Simulation summary

Formula	Space group	System	Functional	Seebeck coefficient at 600 K (doping 1e+18 per cm³) [μV/K]	Seebeck coefficient at 600 K (doping 1e+19 per cm³) [μV/K]	Seebeck coefficient at 600 K (doping 1e+20 per cm³) [μV/K]	Seebeck coefficient at 600 K (doping 1e+21 per cm³) [μV/K]
V2WO8	Cm	electrons	HSE06 with spin–orbit coupling	-702	-504	-307	-117